At the r²SCAN level, HfNb15 in Pm-3m shows a wavelength at the reflectance minimum of 570 nm and a reflectivity at the dip of 51 %.
At the r²SCAN level, Cu3 Zn1 Zr8 in P4/mmm shows a Zr 4d projected DOS at the Fermi level (states/eV per Zr atom) of 0.71, a Cu 3d projected DOS at the Fermi level (states/eV per Cu atom) of 0.092 and a Zn 3d projected DOS at the Fermi level (states/eV per Zn atom) of 0.014.
At the r²SCAN level, Mn1 Ni2 Te3 in P6₃/mmc shows a formation energy from the elements of -0.25 eV per atom.
According to r²SCAN, Y2PtAl6Si4 in R-3m has a shear modulus G of 54.8 GPa, an E of 137 GPa, a Poisson's ratio ν of 0.25, a density ρ of 4.25 g/cm^3, a bulk modulus (K) of 92.0 GPa and a universal anisotropy index A^U of 0.22.
According to r²SCAN, I1 K1 O3 U1 in P2₁/m has a splitting of the top two valence bands of 0.00 eV.
At the r²SCAN+rVV10 level, HfP2S6 in Fdd2 shows a shortest P–S distance of 2.02 Å and a shortest Hf–S distance of 2.54 Å.
According to PBEsol+D3, H12 O9 Te1 Zn1 in R3 has an average electron effective mass of 1.86 m_0.
According to r²SCAN-L, Ba1 Ca1 in P3̄m1 (remark: doubtful) has an average Fermi velocity of 2.403 10⁵ m/s.
According to r²SCAN shifted to the HSE06 gap, RbHg3F7 in C2/m has a refractive index at 589 nm in a direction 38° from the a axis of 1.71, an index of refraction at 589 nm for light polarized 15° from the c-axis of 1.71 and a refractive index along the b axis at 589 nm of 1.76.
According to r²SCAN, Ge1 Mg1 Rh1 in P4/nmm has an interband contribution to ε2 at 0.5 eV of 25, an interband contribution to ε2 at 0.75 eV of 14, an interband contribution to ε2 at 1 eV of 17, an interband contribution to ε2 at 1.25 eV of 18, an interband contribution to ε2 at 1.5 eV of 18 and an interband contribution to ε2 at 2 eV of 17.
According to r²SCAN with HSE06 band edges, nickel at the magnesium position (Ni_Mg) in spinel Y₂MgS₄ in Fd3̄m (in the growth that favours it most) has a ΔEf(q = +4) with the Fermi energy at the VBM of 0.65 eV, a ΔEf(q = +3) with the Fermi energy at the VBM of 0.73 eV, a ΔEf(q = +2) with the Fermi energy at the VBM of 1.32 eV, a ΔEf(q = +1) with the Fermi energy at the VBM of 0.48 eV, a ΔEf(q = 0) with the Fermi energy at the VBM of 1.00 eV and a ΔEf(q = -1) with the Fermi energy at the VBM of 3.28 eV.
According to r²SCAN with HSE06 band edges, a copper vacancy (V_Cu) in CuAu-ordered copper indium sulfide has a (0/−) thermodynamic transition level above the valence band edge of 0.06 eV and a (0/−) thermodynamic transition level below the conduction band edge of 1.06 eV.
According to r²SCAN, strontium gallate in P2₁/c has a calculated minimum direct energy gap of 3.42 eV.
Measurements on K3Co(CN)6 (monoclinic, P21/c) find a static permittivity of 5 (single crystal, doped with 0.5% Cr). According to r²SCAN, K3Co(CN)6 in P21/c has an ε(0) of 5.5.
According to SCAN, copper(II) metaarsenite in P4₂/mbc has a shear modulus (isotropic average) of 17.3 GPa, an E (polycrystalline average) of 45.3 GPa, a Poisson's ratio of a randomly oriented polycrystal of 0.306, a C11 of 39.4 GPa, a C12 of 31.3 GPa and a C13 of 20.8 GPa.
At the r²SCAN level, As2 Ir1 Rb1 Ru1 in I4̄m2 shows a D(EF) with spin-orbit interaction of 0.24 per eV per atom.